Within AMSET without the carriers' screening of phonons (r2SCAN's bands fitted to HSE06's, with spin-orbit coupling), Al2InP3 (space group Cc) is found to have a μn at 900 K from AMSET of 49 cm²/(V s), a maximum n-type power factor at 900 K (AMSET) of 29.8 μW/(cm K²), an n-type Seebeck coefficient S (10¹⁹ cm⁻³, 900 K, AMSET) of -410 μV K⁻¹, a maximum n-type thermoelectric figure of merit at 900 K for an assumed κL of 1.32, an AMSET electron mobility along the second-best axis at 900 K of 53 cm²/(V s) and an electron POP scattering rate at 900 K (undoped crystal) of 80.0 per ps. Within AMSET without the carriers' screening of phonons (r2SCAN's bands fitted to HSE06's, with spin-orbit coupling), Zn2TeSe (space group R3m) is found to have a μn at 900 K from AMSET of 93 cm²/(V s), a maximum n-type power factor at 900 K (AMSET) of 5.7 μW/(cm K²), an n-type Seebeck coefficient S (10¹⁹ cm⁻³, 900 K, AMSET) of -205 μV K⁻¹, a maximum n-type thermoelectric figure of merit at 900 K for an assumed κL of 0.39, an AMSET electron mobility along the second-best axis at 900 K of 98 cm²/(V s) and an electron POP scattering rate at 900 K (undoped crystal) of 104.8 per ps. Within AMSET without the carriers' screening of phonons (r2SCAN's bands fitted to HSE06's, with spin-orbit coupling), InCaBr3 (space group Cmcm) is found to have a μn at 900 K from AMSET of 1 cm²/(V s), a maximum n-type power factor at 900 K (AMSET) of 2.8 μW/(cm K²), an n-type Seebeck coefficient S (10¹⁹ cm⁻³, 900 K, AMSET) of -537 μV K⁻¹, a maximum n-type thermoelectric figure of merit at 900 K for an assumed κL of 0.22, an AMSET electron mobility along the second-best axis at 900 K of 0.0 cm²/(V s) and an electron POP scattering rate at 900 K (undoped crystal) of 1640.1 per ps. Cs2SnSe3 (space group C2/m) was studied in AMSET without the carriers' screening of phonons (r2SCAN's bands fitted to HSE06's, with spin-orbit coupling), where its μn at 900 K from AMSET equals 1 cm²/(V s), its maximum n-type power factor at 900 K (AMSET) equals 1.2 μW/(cm K²), its n-type Seebeck coefficient S (10¹⁹ cm⁻³, 900 K, AMSET) equals -486 μV K⁻¹, its maximum n-type thermoelectric figure of merit at 900 K for an assumed κL equals 0.11, its AMSET electron mobility along the second-best axis at 900 K equals 1 cm²/(V s) and its electron POP scattering rate at 900 K (undoped crystal) equals 1227.6 per ps.